compound	space group	functional	theoretical absorption onset energy minus bandgap [eV]	optical absorption edge at 10 μm⁻¹ (direct transitions only) [eV]	α_direct at λ = 589 nm [per μm]	ideal solar cell efficiency for a 0.5 μm thick absorber with direct absorption only [%]
KCeTeBr2	Cmcm, No. 63	r2SCAN+rVV10 shifted to the HSE06 gap	1.11	3.63	0.053	4.7